DFT results

tetragonal InGa₂Sn (P4/mmm); DFT (r2SCAN); electrons per atom (filled shells, Ga 4p) 1.7; band centre from the Fermi level (filled shells, Ga 4p) -3.95 eV; electrons per atom (filled shells, Sn 5s) 1.5; band centre from the Fermi level (filled shells, Sn 5s) -6.48 eV; electrons per atom (filled shells, Sn 5p) 2.2; band centre from the Fermi level (filled shells, Sn 5p) -3.50 eV
Ba2CaC6O6N6 (R-3); DFT (r2SCAN); electron mass (in the ab plane) 3.2 m_e; electron mass (along c) 3.5 m_e
trigonal BaTiTeO₆ (P312); r2SCAN shifted to the HSE06 gap; onset of direct absorption at 1 per μm 4.83 eV; calculated onset above band gap 0.67 eV; onset of direct absorption at 10 per μm 5.18 eV; direct absorption at 589 nm 0.00 per μm; efficiency of an ideal solar cell 0.5 μm thick by direct absorption 0.0 %
Y2ZrAs3 (I4/mmm); DFT (r2SCAN); wavelength (dip in reflectance) 720 nm; reflectance (dip in reflectance) 32 %
hexagonal LaFe₃Al₂ (P6/mmm); DFT (r2SCAN); interband ε2 (0.5 eV) 52; interband ε2 (0.75 eV) 37; interband ε2 (1 eV) 31; interband ε2 (1.25 eV) 28; interband ε2 (1.5 eV) 28; interband ε2 (2 eV) 24
monoclinic CaMg₃Se₄ (Cm), -1.2% uniaxial strain along [010]; vdW-DF-cx; calculated band gap 2.71 eV
trigonal Cs₃Li₂PuBr₉ (P3̄m1); r2SCAN+U; electrons per atom (filled shells, Cs 5p) 6.0; band centre from the valence band top (filled shells, Cs 5p) -6.88 eV; electrons per atom (filled shells, Pu 6d) 2.4; electrons per atom (filled shells, Pu 5f) 4.9; band centre from the valence band top (filled shells, Pu 5f) -2.24 eV; electrons per atom (filled shells, Br 4p) 5.5
monoclinic CaHfSiO₅ (C2/c); DFT (r2SCAN); electron density of states mass 0.94 m_e; effective density of conduction states at 300 K 2.3e+19 per cm³; distance to the next conduction band 0.12 eV; hole mass 1.6 m_e; hole density of states mass 9.9 m_e; effective density of valence states at 300 K 7.8e+20 per cm³
Cs3K2TcO6 (C2/m); hybrid DFT (HSE06); calculated least direct gap 2.80 eV; calculated band gap with spin-orbit coupling 2.78 eV
Zr2Pt2GaBi (I-42d), at 300 K; DFT (r2SCAN); frequency below which heat is carried (50%) 43 cm-1; frequency below which heat is carried (90%) 93 cm-1
CrIr3 (Pm-3m); DFT (r2SCAN); wavelength (dip in reflectance) 660 nm; reflectance (dip in reflectance) 58 %
tetragonal BaSr₂CaSb₂O (I4mm); r2SCAN and r2SCAN+rVV10 (remark: signs depend on the cell's orientation); Pockels coefficient (r33) 3.26 pm/V; Pockels coefficient (r13) -2.52 pm/V; Pockels coefficient (r51) -2.38 pm/V
monoclinic NaBe₂InF₈ (C2/m); r2SCAN+SOC; valence spin splitting 0.00 meV; valence spin splitting coefficient α 0.00 eV Å; conduction spin splitting 0.00 meV; conduction spin splitting coefficient α 0.00 eV Å
triclinic IrTeSe₂ (P1); DFT (r2SCAN); elastic constant (C44) 31.9 GPa; elastic constant (C55) 15.1 GPa; elastic constant (C66) 21.5 GPa; elastic constant (C14) -0.4 GPa; elastic constant (C15) 0.0 GPa; elastic constant (C16) 12.9 GPa
triclinic Na₂Co(CO₃)₂ (P1̄); r2SCAN+U; nearest neighbours (C–O) 1.29 Å; nearest neighbours (Co–O) 2.10 Å; nearest neighbours (Na–O) 2.30 Å
Zr3NiPtAuZn3 (P-6); DFT (r2SCAN); elastic constant (C11) 229 GPa; elastic constant (C12) 104 GPa; elastic constant (C13) 123 GPa; elastic constant (C33) 173 GPa; elastic constant (C44) 73.0 GPa